Computed values

Calculations on mullite-type PbAlO(BO3) with r²SCAN+D3 yield a cell volume V of 319.8 Å³ and a number of formula units Z of 4.